* (010) Pd3Sn2 surface in #72: the study of adsorption in HSE06+D4 (starting from r²SCAN's structures) adsorption energy of H by HSE06+D4 0.03 eV, adsorption energy of CO by HSE06+D4 -0.48 eV, adsorption energy of H less that of CO by HSE06+D4 0.51 eV
* (001) HfTiCu surface in #129: the study of adsorption in HSE06+D4 (starting from r²SCAN's structures) adsorption energy of H by HSE06+D4 -1.05 eV, adsorption energy of N by HSE06+D4 -4.25 eV, adsorption energy of H less that of N by HSE06+D4 3.21 eV
* (101) Ag2HgGeTe4 surface in #82: the study of adsorption in HSE06+D4 (starting from r²SCAN's structures) (remark: at this coverage) adsorption energy of H by HSE06+D4 0.77 eV